crystal  space group  functional  result
In₃As₂Sb  Cm  PBEsol  unit cell volume (Z = 4) 726.9 Å³; volume per atom 30.29 Å³
PtTe2  Fd-3m  MS-B86bl  unit cell volume (Z = 16) 1437 Å³
AlSc₄N₅  C2/m  r2SCAN  unit cell volume 216.0 Å³; number of formula units Z 2
GaAlBaSiSe₆  P1  LDA  unit cell volume 248.8 Å³; number of atoms in the cell 10
V3CAs  Cmcm  r2SCAN  unit cell volume 239.6 Å³; number of atoms in the cell 20
Hg4MnTe5  I-4  r2SCAN+rVV10  unit cell volume (Z = 2) 677.8 Å³
ZrTi5Sb2  P-4m2  PBEsol  unit cell volume 142.6 Å³; number of atoms in the cell 8
Pd₂LiSb  Fm3̄m  PET-MAD-S 1.6 (machine-learned potential)  unit cell volume (16 atoms) 255.5 Å³
Cd₄Te₃Se  I4̄2m  r2SCAN  unit cell volume 538.2 Å³; number of formula units Z 2
CsAgC2  P42/mmc  PBEsol  unit cell volume 233.0 Å³; number of atoms in the cell 8
Pb3CdSe4  I4/mmm  PET-OMAD-S (machine-learned potential)  unit cell volume (Z = 2) 431.8 Å³
Al₇Ho₂KC₇  P6̄m2  r2SCAN  unit cell volume 224.7 Å³; number of atoms in the cell 17; volume per atom 13.22 Å³